- InTeS [P21/c]: r²SCAN+rVV10 magnetic moment 0.00 μB/formula unit
- Hf2ZrC3 [P-3m1]: r2SCAN magnetic moment 0.00 μB/formula unit
- Sr2MgReO6 [Fm-3m]: PBE (remark: another spin order may be lower) magnetic moment 0.97 μB/formula unit
- Ti3WO8 [Pm]: r²SCAN+U magnetic moment 0.00 μB/formula unit
- BaFeON [Cmce]: r2SCAN magnetic moment 0.00 μB/formula unit
- Cr3WO5N [P1]: r²SCAN+U magnetic moment 0.00 μB/formula unit
- orthorhombic lanthanum ferrite [Pnma]: BEEF-vdW (remark: in its own antiferromagnetic order) magnetic moment 0.00 μB/formula unit
- GaAl4Se8 [F-43m]: r²SCAN+rVV10 magnetic moment 0.00 μB/formula unit